First-principles data

SnPt3S6Se2 (P3m1) by r2SCAN+D3(BJ) -> lattice constant a 3.617 Å, lattice constant c 21.57 Å, density 7.161 g/cm³, mean distance to the nearest neighbour 2.458 Å